Calculated properties

Crystal	Symmetry	System	Method	Result
orthorhombic Sc-Zr compound Sc₃Zr	Imm2, No. 44	-	r²SCAN	elastic stiffness C11 120 GPa; elastic stiffness C12 35.3 GPa; elastic stiffness C13 44.3 GPa; elastic stiffness C22 117 GPa; elastic stiffness C23 36.7 GPa; elastic stiffness C33 116 GPa
monoclinic HfO2	P21/c	interstitial Cu	HSE06	metastable E(0/+) - E_VBM 5.00 eV; metastable E_CBM - E(0/+) 0.69 eV; metastable E(-/0) - E_VBM 4.71 eV; metastable E_CBM - E(-/0) 0.98 eV
trigonal SnVSbO₆	P3̄1c, No. 163	-	HSE06	largest sphere-integrated V moment magnitude 1.54 μB
cubic Ti₃RhAl₂N (titanium rhodium aluminum nitride)	Fd3̄m, No. 227	-	r²SCAN	n(Ti 3d) per atom summed over filled states 2.8; barycentre of the filled part of the Ti 3d band referenced to the Fermi energy -1.95 eV; n(Rh 4d) per atom summed over filled states 8.4; barycentre of the filled part of the Rh 4d band referenced to the Fermi energy -3.24 eV; n(Al 3p) per atom summed over filled states 2.4; barycentre of the filled part of the Al 3p band referenced to the Fermi energy -3.13 eV